Calculated properties

We ran dielectric-dependent PBE0 on amorphous Ga0.7Si0.3O1.65 on GaN (remark: a learned potential made the glass) and found that its calculated insulator band gap is 6.032 eV.
When the SiGe<sub>3</sub>/amorphous TiO<sub>2</sub> interface is calculated with dielectric-dependent PBE0 (remark: a learned potential made the glass; this method failed its lab check), the calculated insulator band gap is 4.660 eV.
We ran dielectric-dependent PBE0 on the 4H-SiC/amorphous Si<sub>0.6</sub>Hf<sub>0.4</sub>O<sub>1.22</sub>N<sub>0.52</sub> interface (remark: a learned potential made the glass) and found that its calculated insulator band gap is 5.846 eV.
When the 4H-SiC/amorphous Hf<sub>2</sub>Nb<sub>2</sub>O<sub>9</sub> interface is calculated with dielectric-dependent PBE0 (remark: a learned potential made the glass), the calculated insulator band gap is 5.49 eV.
When amorphous Zr0.7Al0.3O1.85 on Ge is calculated with dielectric-dependent PBE0 (remark: a learned potential made the glass; this method failed its lab check), the calculated insulator band gap is 6.030 eV.
We ran dielectric-dependent PBE0 on the 4H-SiC/amorphous Ge<sub>0.9</sub>Be<sub>0.1</sub>O<sub>1.9</sub> interface (remark: a learned potential made the glass) and found that its calculated insulator band gap is 6.750 eV.
We ran dielectric-dependent PBE0 on the GaN/amorphous GeMgO<sub>3</sub> interface (remark: a learned potential made the glass) and found that its calculated insulator band gap is 5.927 eV.
We ran dielectric-dependent PBE0 on amorphous Ga0.7La0.3O1.29N0.14 on GaN (remark: a learned potential made the glass) and found that its calculated insulator band gap is 4.656 eV.
We ran dielectric-dependent PBE0 on amorphous Hf0.6Si0.4O2 on GaN (remark: a learned potential made the glass) and found that its calculated insulator band gap is 7.38 eV.
We ran dielectric-dependent PBE0 on the ML MoS<sub>2</sub>/amorphous LuO<sub>1.29</sub>N<sub>0.14</sub> interface (remark: a learned potential made the glass; this method failed its lab check) and found that its calculated insulator band gap is 4.170 eV.
When the 4H-SiC/amorphous B<sub>2</sub>Hf<sub>2</sub>O<sub>7</sub> interface is calculated with dielectric-dependent PBE0 (remark: a learned potential made the glass), the calculated insulator band gap is 7.32 eV.